At the r²SCAN level, SrRh<sub>2</sub>Al<sub>3</sub> (space group Cmcm, orthorhombic) shows an interband part of Im ε(ω) at a photon energy of 0.5 eV of 65, an interband part of Im ε(ω) at a photon energy of 0.75 eV of 59, an interband part of Im ε(ω) at a photon energy of 1 eV of 41, an interband part of Im ε(ω) at a photon energy of 1.25 eV of 21, an interband part of Im ε(ω) at a photon energy of 1.5 eV of 16 and an interband part of Im ε(ω) at a photon energy of 2 eV of 11.
At the r²SCAN level, RhPt<sub>3</sub>Cu<sub>2</sub> (space group P4/mmm, tetragonal) shows an interband part of Im ε(ω) at a photon energy of 0.5 eV of 113, an interband part of Im ε(ω) at a photon energy of 0.75 eV of 81, an interband part of Im ε(ω) at a photon energy of 1 eV of 58, an interband part of Im ε(ω) at a photon energy of 1.25 eV of 44, an interband part of Im ε(ω) at a photon energy of 1.5 eV of 30 and an interband part of Im ε(ω) at a photon energy of 2 eV of 21.
According to r²SCAN, Mg<sub>5</sub>CuAu<sub>4</sub> (space group P4/mmm, tetragonal) has an interband part of Im ε(ω) at a photon energy of 3 eV of 3.0 and an interband part of Im ε(ω) at a photon energy of 5 eV of 2.7.
According to r²SCAN, Ti<sub>2</sub>TaCo<sub>3</sub> (space group Imma, orthorhombic) has a titanium 3d density of states at the Fermi energy per eV per titanium atom of 0.74, a tantalum 5d density of states at the Fermi energy per eV per tantalum atom of 0.91 and a cobalt 3d density of states at the Fermi energy per eV per cobalt atom of 0.23.
According to r²SCAN, Pd<sub>8</sub>Au<sub>2</sub>Te (space group Immm, orthorhombic) has an interband part of Im ε(ω) at a photon energy of 0.5 eV of 89, an interband part of Im ε(ω) at a photon energy of 0.75 eV of 57, an interband part of Im ε(ω) at a photon energy of 1 eV of 41, an interband part of Im ε(ω) at a photon energy of 1.25 eV of 33, an interband part of Im ε(ω) at a photon energy of 1.5 eV of 28 and an interband part of Im ε(ω) at a photon energy of 2 eV of 16.
At the r2SCAN with HSE06 band edges level, Br vacancy in SrBiO2Br (space group Cmcm) (in the growth that favours it most) (remark: further charges may be stable) shows a defect formation energy of the +1 charge state for E<sub>F</sub> at the valence band edge of -1.41 eV, a defect formation energy of the 0 charge state for E<sub>F</sub> at the valence band edge of 1.79 eV and a defect formation energy of the -1 charge state for E<sub>F</sub> at the valence band edge of 5.61 eV.
According to B3LYP, CsCl-type TlCl has a calculated E<sub>g</sub> (direct) of 3.59 eV. When it is measured, the smallest direct gap is 3.42 eV.
According to HSE06, InGa<sub>3</sub>P<sub>3</sub>Sb (space group P3m1, trigonal) has a calculated E<sub>g</sub>^dir of 0.307 eV and a hole effective mass (harmonic mean over directions) of 0.190 mₑ.
According to r2SCAN+rVV10, BaSr<sub>2</sub>Ge<sub>3</sub>S<sub>9</sub> (space group P-1, triclinic) has an elastic tensor component C<sub>11</sub> of 50.0 GPa, an elastic tensor component C<sub>12</sub> of 13.1 GPa, an elastic tensor component C<sub>13</sub> of 14.9 GPa, an elastic tensor component C<sub>22</sub> of 65.5 GPa, an elastic tensor component C<sub>23</sub> of 18.0 GPa and an elastic tensor component C<sub>33</sub> of 66.4 GPa.
At the r2SCAN on a learned potential's paths level, vacancy-mediated Ba self-diffusion in Ba<sub>5</sub>SrO<sub>6</sub> (space group C2/m, monoclinic) (ion charge: 2, path: the easiest) shows a migration barrier E<sub>m</sub> of 1.32 eV.
At the r²SCAN level, Sr<sub>8</sub>Ni<sub>7</sub>H<sub>24</sub> (space group I4/mmm, tetragonal) shows an E<sub>f</sub> of -0.5 eV atom⁻¹.
At the r2SCAN+rVV10 level, cubic KZnF<sub>3</sub>(100) on a cubic InP(100) substrate, lattice match 2 shows an interfacial work of separation of 1.11 J/m^2, a shortest interatomic distance across the interface of 2.12 Å and an interface dipole of 0.0515 eV.